Calculated properties

Sr2Y2Cu5Al (space group R3m, rhombohedral) by DFT (r2SCAN) -> volume of the unit cell (hexagonal axes, Z = 3) 717.9 Å³
CuGaTe2 (space group I4/mcm, tetragonal) by DFT (PBEsol) -> volume of the unit cell (16 atoms) 358.3 Å³, volume per atom 22.39 Å³
ZnHfN2 (space group P3m1, trigonal) by SCAN+rVV10 -> volume of the unit cell (4 atoms) 47.32 Å³, volume per atom 11.83 Å³
BaIrNiAu (space group R3m, rhombohedral) by MACE-MPA-0 (machine-learned potential) -> volume of the unit cell (hexagonal axes) 284.2 Å³, number of formula units Z 3
HfTiO4 (space group C2/m) by DFT (PBE) -> volume of the unit cell 322.4 Å³, number of atoms in the cell 24
Fe3Co (space group Imma, orthorhombic) by DFT (r2SCAN) -> volume of the unit cell 183.7 Å³, number of atoms in the cell 16, volume per atom 11.48 Å³
HfZr2N (space group P6_3/mmc, hexagonal) by DFT (r2SCAN) -> volume of the unit cell 142.7 Å³, number of formula units Z 2
Rh5In6 (space group Immm, orthorhombic) by DFT (r2SCAN) -> volume of the unit cell 387.6 Å³, number of atoms in the cell 22
MgScCu2 (space group Fm-3m, cubic) by hybrid DFT (HSE06) -> volume of the unit cell (Z = 4) 263.5 Å³
ScIr2B2 (space group I4/mmm, tetragonal) by DFT (r2SCAN) -> volume of the unit cell 123.1 Å³, number of formula units Z 2
VMn3Ge2C2 (space group P3m1) by DFT (r2SCAN) -> volume of the unit cell (8 atoms) 90.60 Å³
FeRhF8 (space group C2/m, monoclinic) by DFT (r2SCAN) -> volume of the unit cell 616.0 Å³, number of formula units Z 4
Fe2Rh3 (space group P-3m1) by DFT (r2SCAN) -> volume of the unit cell 67.75 Å³, number of formula units Z 1
Zr6Co2Au (space group Immm, orthorhombic) by DFT (r2SCAN) -> volume of the unit cell (Z = 4) 704.5 Å³
elpasolite Cs2NaInF6 by DFT (PBEsol) -> volume of the unit cell 698.1 Å³, number of atoms in the cell 40
Hf3Nb2 (space group P3m1, trigonal) by DFT (PBEsol) -> volume of the unit cell (Z = 2) 201.0 Å³